Computed values

* LaIrPd2Al4 (R-3m): DFT (r2SCAN) resistivity times mean free path along worst axis 26.2 ×10⁻¹⁶ Ω m²
* BaLaSn (I4/mmm): Eliashberg theory (on r²SCAN's linear response, with PBEsol's spin-orbit correction) Sommerfeld coefficient γ in r2SCAN, with any correction for spin-orbit coupling 5.34 mJ/(mol K²), superconducting temperature by anisotropic Eliashberg theory in r2SCAN, with any correction for spin-orbit coupling 1.7 K, electron-phonon coupling λ 0.65, superconducting temperature by isotropic Eliashberg theory 1.3 K, spread of the superconducting gap over the Fermi surface in r2SCAN, with any correction for spin-orbit coupling 102 %, London penetration depth without defects in r2SCAN, with any correction for spin-orbit coupling 135 nm
* MgZnSe2 (Cm): r²SCAN+rVV10 bulk modulus 58 GPa
* Ti6Zn2C (Fm-3m): BEEF-vdW (remark: doubtful: it includes the strain energy of another functional's geometry) formation energy -0.3 eV/atom
* crystalline AuNb gate electrode on amorphous Al2O3, with 2 interfacial O atoms per nm²: r²SCAN with HSE06 band edges (remark: a learned potential made the glass; doubtful) hole barrier 3.912 eV
* Fe4CoAl2 (R-3m): DFT-PBEsol mean spin polarisation of a current that phonons alone scatter 23 %, largest spin polarisation along any direction of a current that phonons alone scatter 70 %, size of the mean spin polarisation of a current that phonons alone scatter 23 %, phonon-limited resistivity at 300 K along the best direction 25.56 μΩ cm
* Ta4CoNi3Si4 (Pmm2): vdW-DF2 (remark: doubtful: it includes the strain energy of another functional's geometry) formation energy -0.1 eV/atom
* Ba2IrCuZn4 (Amm2): PET-MAD-S 1.6 (machine-learned potential) bulk modulus 51 GPa
* Zr2RhIn (P4/mmm): DFT (r2SCAN) log moment slope with log volume 2.11, hydrostatic bulk modulus 120 GPa
* Ta5Mn4Ni (P4/mmm): DFT (r2SCAN) density of states within about 0.2 eV of the Fermi level 0.571 states/eV per atom
* Fe3CoP2 (Pmc21): r²SCAN+SOC orbital moments (spins along a, Co) 0.053 μB, orbital moments (spins along b, Co) 0.047 μB
* Li5Ca7Sn11 (Cmcm): DFT (r2SCAN) states at the Fermi level 0.29 per eV per atom
* orthorhombic ruthenium sesquisilicide, Si 2p3/2: hybrid DFT (HSE06) binding energy from the valence band top 99.40 eV
* calcium orthostannate (Pbam), (1 1 1) slab: r²SCAN+rVV10 surface semilocal electron affinity 2.08 eV, surface semilocal ionisation energy 5.59 eV
* Mg2VI6 (P-31m): DSH largest spin moment on one atom 2.725 μB
* InGaBAlAs4 (Pm): hybrid DFT (HSE06) electron effective mass 0.08 m_e